Simulation summary

Crystal & Symmetry & Case & Functional & Remark & Result \\
\hline
Mo2Ni3Si & Amm2, #38 & - & r2SCAN & - & average Bader charge of Mo 0.58 e; average Bader charge of Ni -0.44 e; average Bader charge of Si 0.15 e \\
SrSn2 & Fd-3m, #227 & - & r2SCAN & - & imaginary part of the interband dielectric function at 3 eV 9.0; imaginary part of the interband dielectric function at 5 eV 5.3 \\
SnWS4 & P-4m2, #115 & - & r2SCAN & - & density 5.756 g/cm^3; nearest-neighbor distance averaged over all atoms 2.473 Å; cell length a 7.055 Å; unit cell dimension c 9.988 Å; average W-site bond length (6 nearest neighbors) 2.463 Å \\
MgVAsO6 & P-31c, #163 & - & r2SCAN & - & principal EFG component Vzz at the O site 7.09 ×10²¹ V/m²; O quadrupolar asymmetry parameter ηQ 0.63; modulus of the oxygen nuclear quadrupole coupling e²Qq/h 4.39 MHz; maximum oxygen nuclear quadrupole resonance (NQR) frequency 1.23 MHz \\
Sc2Ni2Ga3 & C2/m, #12 & - & r2SCAN & - & shear modulus 57.3 GPa; modulus of elasticity in tension 148 GPa; Poisson ratio 0.29; density 6.37 g/cm^3; bulk modulus B 117 GPa; universal anisotropy factor AU 0.94 \\
CsNa2Cl3·2H2O & C2/c, #15 & - & r2SCAN & - & energy above hull (E_hull) 0.0 meV/atom; cohesive energy of the solid 3.41 eV per atom; density 2.55 g/cm^3 \\
Zn3In2Se6 & R3, #146 & Hg_In (site 2 of 2), 1/6 substitution & r2SCAN & - & substitutional energy 2.1 eV \\
cubic GdSb(100) on tetragonal OsAl2(001) & - & - & r2SCAN+rVV10 & this method failed a lab check: work of separation & work of interfacial separation 1.58 J/m2 \\
LaAuBi2 & P4/nmm, #129 & (100) slab, LaAuBi2-terminated, with LaAuBi2 beneath & r2SCAN+rVV10 & - & vacuum work function 3.7 eV \\
hexagonal PbI2(0001) [4H polytype] on tetragonal MgF2(101), fit 2 & - & - & r2SCAN+rVV10 & - & work of interfacial separation 0.162 J/m2; smallest cross-interface atomic separation 3.30 Å; potential step due to the interface dipole -0.190 eV \\
Sr2V2O7 & P-1, #2 & - & r2SCAN & - & Sr a-axis RMS displacement at 298 K 0.088 Å; rms displacement u_rms of Sr along [010] at T = 298 K 0.102 Å; root-mean-square displacement of strontium along the c axis at 298 K 0.094 Å; V a-axis RMS displacement at 298 K 0.077 Å; rms displacement u_rms of V along [010] at T = 298 K 0.080 Å; root-mean-square displacement of vanadium along the c axis at 298 K 0.078 Å \\
Ca6P2NCl3 & C2/m & - & r2SCAN + SOC & - & SOC-induced valence-band spin splitting 0.00 meV; valence-band spin-splitting strength αv 0.00 eV Å; spin splitting of the conduction band 0.00 meV; conduction-band spin-splitting coefficient α 0.00 eV Å \\